DFT results

[DFT (r2SCAN)] amorphous ITZO (Sn:In:Zn = 42:37:21) (remark: a learned potential made the glass): static dielectric constant = 16.4
[DFT (r2SCAN)] tetragonal ordered Ba₀.₇₅Ca₀.₂₅Au (P4/mmm, no. 123): colour CIELAB (L*) = 64, colour CIELAB (a*) = 11, colour CIELAB (b*) = 6, colour CIELAB (C*) = 13
[r2SCAN+rVV10] Hf0.633Ti0.367S3 (P21/m), random alloy: mean nearest neighbour distances (Hf–S) = 2.61 Å, mean nearest neighbour distances (Ti–S) = 2.54 Å
[DFT (r2SCAN)] tetragonal intermetallic FeCo₃ (P4/mmm, no. 123): density = 8.71 g/cm³
[r2SCAN+rVV10] orthorhombic barium lanthanum palladium selenide (BaLaPdSe₃) (Cmcm, no. 63): resistivity times mean free path along worst axis = 69.1 ×10⁻¹⁶ Ω m²
[DFT (r2SCAN)] monoclinic potassium barium plutonium oxide (K₂BaPuO₆) (P2₁/c, no. 14): energy above hull = 99 meV/atom, cohesive energy = 4.69 eV/atom, density = 5.20 g/cm³, formation energy with spin-orbit coupling = -2.373 eV/atom
[DFT (r2SCAN)] Hf2Ir3Zn2 (C2/m): quadrupole coupling size (Zn) = 20.2 MHz, highest NQR line (Zn) = 5.92 MHz
[DFT (r2SCAN)] gray tin (tin): highest mode slope = 6.4 cm-1/GPa, highest mode Gruneisen parameter = 1.45, least Gruneisen parameter of modes from 50 cm-1 = 1.45, bulk modulus = 43 GPa; vs observed: bulk modulus 42.5 GPa (semiconducting form)
[DFT (r2SCAN)] CrRuIr4 (C2/m): sizes of spin moments (with spin-orbit coupling, Cr) = 2.40 μB, sizes of spin moments (with spin-orbit coupling, Ru) = 0.28 μB
[DFT (r2SCAN)] YBi2InO6 (P21/c), at 300 K: frequency below which heat is carried in 100 nm grains (50%) = 70 cm-1, frequency below which heat is carried in 100 nm grains (90%) = 201 cm-1
[DFT (r2SCAN)] triclinic Ca(AsF₆)F (P-1, no. 2): elastic constant (C44) = 29.1 GPa, elastic constant (C55) = 13.2 GPa, elastic constant (C66) = 18.5 GPa, elastic constant (C14) = -1.1 GPa, elastic constant (C15) = 0.3 GPa, elastic constant (C16) = -7.2 GPa
[DFT (r2SCAN)] rhombohedral InZrSeS (R3m, no. 160): reflectance (450 nm) = 38 %, reflectance (550 nm) = 39 %, reflectance (633 nm) = 29 %, reflectance (650 nm) = 26 %